Computed values

Calculations on KCrAs2O7 (P-1) with r2SCAN+U yield an average electron effective mass of 2.60 m_e.

With r2SCAN+rVV10, we obtain for Cs2RbAlCl6 (Fm-3m) an average electron effective mass of 0.42 m_e.

With DFT-r2SCAN, we obtain for Li2AgNbS4 (Pmn21) an average electron effective mass of 2.80 m_e.

With r2SCAN+rVV10, we obtain for KLuGeS3 (P21/m) an average electron effective mass of 0.50 m_e.

With DFT-r2SCAN, we obtain for RbK2Cu3AsP (R3m) (remark: doubtful) an average electron effective mass of 0.41 m_e.

Calculations on Rb2YbMgAs2 (P-4m2) with r2SCAN+rVV10 yield an average electron effective mass of 0.50 m_e.

With DFT-r2SCAN, we obtain for TiSnSe4 (P2221) an average electron effective mass of 0.60 m_e.

Calculations on K2Pt(CN)4 (Pccn) with DFT-r2SCAN yield an average electron effective mass of 0.76 m_e.